Computed values

We ran rigid-ion Morse (force field) on GeSi₃O₈ in Immm and found that its conventional cell volume is 206.9 Å³ and its number of formula units Z is 2.